Within r²SCAN+rVV10 with HSE06 band edges, orthorhombic perovskite NaMgF3(001) deposited on tetragonal MgF2(100) is found to have a valence band offset of NaMgF3 with respect to MgF2 of -0.0811 eV and a conduction band offset of NaMgF3 with respect to MgF2 of -0.103 eV.